C9H6CrO3 in P21/m, F on O's site, site 4f at 0.43 0.06 0.28
functional: r²SCAN+rVV10 with HSE06 band edges
ZPL (e⁻ capture at q = +1): 2.63 eV
reorganisation energy λ for electron capture by a centre of charge +1: 1.02 eV
mean phonon energy of the q → q − 1 electron-capture transition with q = +1: 85 meV
luminescence band maximum for radiative capture of an electron by the defect with charge +1: 1.61 eV
PL FWHM (300 K, electron capture, initial charge +1): 0.72 eV

wurtzite cadmium(II) selenide in P63mc, hexagonal, point defect N_Se
functional: DFT-HSE06
ZPL (e⁻ capture at q = 0): 1.15 eV
reorganisation energy λ for electron capture by a centre of charge 0: 1.80 eV
mean phonon energy of the q → q − 1 electron-capture transition with q = 0: 10 meV
lower bound on the electron–phonon coupling strength (Huang–Rhys S) for electron capture at defect charge 0: 187.5
classical barrier for nonradiative electron capture in the 0 charge state: 0.06 eV

orthorhombic Ge4Se9 in Pca21, orthorhombic, point defect As_Se, at (0.15, 0.3, 0.09), Wyckoff 4a
functional: DD-RSH-CAM
E_ZPL (hole capture, initial charge -1): 1.83 eV
dFC (hole capture, initial charge state -1): 0.31 eV
avg. phonon energy (h⁺ capture at q = -1): 31 meV
classical barrier for nonradiative hole capture in charge state -1: 1.88 eV
emission peak energy for radiative hole capture in charge state -1: 1.52 eV
FWHM at 300 K of the luminescence from hole capture by a centre of charge -1: 0.31 eV

monoclinic ordered Hf0.5Ti0.5O2 in P2/c, monoclinic, point defect F_O, at (x, y, z) = (0.24, 0.08, 0.59), Wyckoff 4g
functional: r²SCAN with HSE06 band edges
remark: further charges may be stable
E_ZPL (hole capture, initial charge 0): 3.86 eV
dFC (hole capture, initial charge state 0): 0.83 eV
avg. phonon energy (h⁺ capture at q = 0): 74 meV
lower limit on the Huang–Rhys factor for hole capture by a center of charge 0: 11.3
classical barrier for nonradiative hole capture in charge state 0: 2.76 eV
emission peak energy for radiative hole capture in charge state 0: 3.03 eV

BaCO3 in Pmmn, interstitial Cu
functional: r²SCAN with HSE06 band edges
remark: further charges may be stable
E_ZPL (hole capture, initial charge -1): 4.10 eV
dFC (hole capture, initial charge state -1): 1.60 eV
avg. phonon energy (h⁺ capture at q = -1): 72 meV
classical barrier for nonradiative hole capture in charge state -1: 0.97 eV
emission peak energy for radiative hole capture in charge state -1: 2.50 eV
FWHM at 300 K of the luminescence from hole capture by a centre of charge -1: 0.85 eV

orthorhombic Mg2ZnSeS2 in Cmc21, orthorhombic, point defect N_Se
functional: r²SCAN with HSE06 band edges
remark: further charges may be stable
ZPL (e⁻ capture at q = 0): 2.89 eV
reorganisation energy λ for electron capture by a centre of charge 0: 2.16 eV
mean phonon energy of the q → q − 1 electron-capture transition with q = 0: 18 meV
lower bound on the electron–phonon coupling strength (Huang–Rhys S) for electron capture at defect charge 0: 122.7
classical barrier for nonradiative electron capture in the 0 charge state: 0.06 eV

NASICON-type NaHf2(AsO4)3, point defect V_Na
functional: r²SCAN with HSE06 band edges
remark: further charges may be stable
ZPL (e⁻ capture at q = 0): 4.96 eV
reorganisation energy λ for electron capture by a centre of charge 0: 1.57 eV
mean phonon energy of the q → q − 1 electron-capture transition with q = 0: 63 meV
lower bound on the electron–phonon coupling strength (Huang–Rhys S) for electron capture at defect charge 0: 25.1
classical barrier for nonradiative electron capture in the 0 charge state: 1.83 eV
luminescence band maximum for radiative capture of an electron by the defect with charge 0: 3.39 eV

rhombohedral cadmium carbodiimide (CdCN2) in R-3m, rhombohedral, point defect Cd_N
functional: r²SCAN with HSE06 band edges
remark: further charges may be stable
E_ZPL (hole capture, initial charge 0): 2.00 eV
dFC (hole capture, initial charge state 0): 0.65 eV
emission peak energy for radiative hole capture in charge state 0: 1.35 eV
FWHM at 300 K of the luminescence from hole capture by a centre of charge 0: 0.49 eV

monoclinic SrCa5O6 in C2/m, monoclinic, point defect N_O, Wyckoff site 4i, x = 0.26, y = 0, z = 0.74
functional: r²SCAN with HSE06 band edges
remark: further charges may be stable
ZPL (e⁻ capture at q = 0): 2.64 eV
reorganisation energy λ for electron capture by a centre of charge 0: 0.94 eV
mean phonon energy of the q → q − 1 electron-capture transition with q = 0: 51 meV
lower bound on the electron–phonon coupling strength (Huang–Rhys S) for electron capture at defect charge 0: 18.3
luminescence band maximum for radiative capture of an electron by the defect with charge 0: 1.69 eV

tetragonal ordered CdGe0.5Si0.5P2 in I-4, tetragonal, point defect Cr_Ge
functional: r²SCAN with HSE06 band edges
E_ZPL (hole capture, initial charge -1): 1.18 eV
dFC (hole capture, initial charge state -1): 0.19 eV
avg. phonon energy (h⁺ capture at q = -1): 31 meV
lower limit on the Huang–Rhys factor for hole capture by a center of charge -1: 6.2
classical barrier for nonradiative hole capture in charge state -1: 1.28 eV
emission peak energy for radiative hole capture in charge state -1: 0.99 eV

SrNH in Pnma, C on N's site
functional: r²SCAN with HSE06 band edges
E_ZPL (hole capture, initial charge -1): 1.72 eV
dFC (hole capture, initial charge state -1): 0.69 eV
avg. phonon energy (h⁺ capture at q = -1): 47 meV
lower limit on the Huang–Rhys factor for hole capture by a center of charge -1: 14.9
classical barrier for nonradiative hole capture in charge state -1: 0.38 eV
emission peak energy for radiative hole capture in charge state -1: 1.03 eV

orthorhombic ZrSnS3 in Pnma, orthorhombic, point defect Zr_Sn
functional: r²SCAN+rVV10 with HSE06 band edges
remark: further charges may be stable
E_ZPL (hole capture, initial charge +1): 1.00 eV
dFC (hole capture, initial charge state +1): 0.34 eV
avg. phonon energy (h⁺ capture at q = +1): 30 meV
lower limit on the Huang–Rhys factor for hole capture by a center of charge +1: 11.4
classical barrier for nonradiative hole capture in charge state +1: 0.32 eV
emission peak energy for radiative hole capture in charge state +1: 0.66 eV

K2LiGaF6 in Fm-3m, interstitial F
functional: r²SCAN with HSE06 band edges
ZPL (e⁻ capture at q = 0): 5.45 eV
reorganisation energy λ for electron capture by a centre of charge 0: 2.73 eV
mean phonon energy of the q → q − 1 electron-capture transition with q = 0: 50 meV
classical barrier for nonradiative electron capture in the 0 charge state: 0.68 eV
luminescence band maximum for radiative capture of an electron by the defect with charge 0: 2.72 eV
PL FWHM (300 K, electron capture, initial charge 0): 1.01 eV

AlWO4 in C2/m, F on O's site, site 8j at 0.15 0.25 0.3
functional: r²SCAN with HSE06 band edges
remark: further charges may be stable
E_ZPL (hole capture, initial charge 0): 1.59 eV
dFC (hole capture, initial charge state 0): 0.65 eV
avg. phonon energy (h⁺ capture at q = 0): 84 meV
lower limit on the Huang–Rhys factor for hole capture by a center of charge 0: 7.8
classical barrier for nonradiative hole capture in charge state 0: 0.34 eV
emission peak energy for radiative hole capture in charge state 0: 0.94 eV

monoclinic diamminemagnesium chloride (Mg(NH3)2Cl2) in C2/m, monoclinic, point defect Li_Mg
functional: r²SCAN+rVV10 with HSE06 band edges
remark: The perfect crystal gains by a distortion that a defect or a carrier set off in another calculation, so it is probably unstable at 0 K, and these numbers are for the undistorted form
ZPL (e⁻ capture at q = 0): 5.28 eV
reorganisation energy λ for electron capture by a centre of charge 0: 1.16 eV
mean phonon energy of the q → q − 1 electron-capture transition with q = 0: 98 meV
classical barrier for nonradiative electron capture in the 0 charge state: 3.66 eV
luminescence band maximum for radiative capture of an electron by the defect with charge 0: 4.12 eV
PL FWHM (300 K, electron capture, initial charge 0): 0.81 eV

olivine-type Ca2SiSe4, point defect Si_Se, Wyckoff 8d, x = 0.17, y = 0.54, z = 0.26
functional: r²SCAN+rVV10 with HSE06 band edges
remark: further charges may be stable
ZPL (e⁻ capture at q = +1): 2.13 eV
classical barrier for nonradiative electron capture in the +1 charge state: 0.02 eV

thortveitite-type scandium digermanate, point defect O_i
functional: r²SCAN with HSE06 band edges
remark: The perfect crystal gains by a distortion that a defect or a carrier set off in another calculation, so it is probably unstable at 0 K, and these numbers are for the undistorted form
ZPL (e⁻ capture at q = 0): 3.66 eV
classical barrier for nonradiative electron capture in the 0 charge state: 0.00 eV

orthorhombic Y3TaO7 in C2221, orthorhombic, point defect Ta_Y, multiplicity 8, Wyckoff letter c, fractional position 0.23, 0.27, 0.26
functional: r²SCAN with HSE06 band edges
remark: further charges may be stable
E_ZPL (hole capture, initial charge 0): 3.71 eV
dFC (hole capture, initial charge state 0): 1.12 eV
avg. phonon energy (h⁺ capture at q = 0): 52 meV
lower limit on the Huang–Rhys factor for hole capture by a center of charge 0: 21.3
emission peak energy for radiative hole capture in charge state 0: 2.59 eV

orthorhombic silver sesquioxide (Ag2O3) in Fdd2, orthorhombic, point defect V_Ag
functional: r²SCAN with HSE06 band edges
ZPL (e⁻ capture at q = +2): 1.57 eV
reorganisation energy λ for electron capture by a centre of charge +2: 0.71 eV
mean phonon energy of the q → q − 1 electron-capture transition with q = +2: 23 meV
lower bound on the electron–phonon coupling strength (Huang–Rhys S) for electron capture at defect charge +2: 30.5
classical barrier for nonradiative electron capture in the +2 charge state: 0.25 eV
luminescence band maximum for radiative capture of an electron by the defect with charge +2: 0.85 eV

orthorhombic Ba2GeS4 in Pnma, orthorhombic, point defect Sb_Ge
functional: r²SCAN+rVV10 with HSE06 band edges
remark: The perfect crystal gains by a distortion that a defect or a carrier set off in another calculation, so it is probably unstable at 0 K, and these numbers are for the undistorted form
E_ZPL (hole capture, initial charge 0): 1.97 eV
classical barrier for nonradiative hole capture in charge state 0: 0.01 eV

monoclinic YAl7N8 in Cm, monoclinic, point defect Al_N, at (0.7, 0, 0.01), Wyckoff 2a
functional: r²SCAN with HSE06 band edges
E_ZPL (hole capture, initial charge 0): 2.67 eV
dFC (hole capture, initial charge state 0): 0.62 eV
avg. phonon energy (h⁺ capture at q = 0): 63 meV
lower limit on the Huang–Rhys factor for hole capture by a center of charge 0: 9.8
classical barrier for nonradiative hole capture in charge state 0: 1.70 eV
emission peak energy for radiative hole capture in charge state 0: 2.05 eV

monoclinic Rb2SrThS4 in P2/m, monoclinic, point defect F_S, lattice site 2m, reduced coordinates (0.26, 0, 0.7)
functional: r²SCAN+rVV10 with HSE06 band edges
remark: further charges may be stable
E_ZPL (hole capture, initial charge 0): 2.87 eV
dFC (hole capture, initial charge state 0): 0.50 eV
avg. phonon energy (h⁺ capture at q = 0): 27 meV
lower limit on the Huang–Rhys factor for hole capture by a center of charge 0: 18.4
classical barrier for nonradiative hole capture in charge state 0: 2.80 eV
emission peak energy for radiative hole capture in charge state 0: 2.37 eV

wolframite-type ScNbO4 in P2/c, Nb on Sc's site
functional: DFT-HSE06
E_ZPL (hole capture, initial charge +1): 3.76 eV
dFC (hole capture, initial charge state +1): 0.90 eV
avg. phonon energy (h⁺ capture at q = +1): 89 meV
lower limit on the Huang–Rhys factor for hole capture by a center of charge +1: 10.1
classical barrier for nonradiative hole capture in charge state +1: 2.27 eV
emission peak energy for radiative hole capture in charge state +1: 2.86 eV

ilmenite-type CuVO3 in R-3, O vacancy
functional: r²SCAN with HSE06 band edges
remark: further charges may be stable
E_ZPL (hole capture, initial charge +1): 0.88 eV
dFC (hole capture, initial charge state +1): 0.15 eV
avg. phonon energy (h⁺ capture at q = +1): 57 meV
lower limit on the Huang–Rhys factor for hole capture by a center of charge +1: 2.7
classical barrier for nonradiative hole capture in charge state +1: 0.85 eV
emission peak energy for radiative hole capture in charge state +1: 0.73 eV